Simulation summary

* IrRh2P3I5Cl (space group #8): r2SCAN+rVV10 (remark: doubtful: it includes the strain energy of another functional's geometry) energy of mixing from Rh3P3I5Cl and Ir3P3I5Cl in the P31m structure -2.089 meV/atom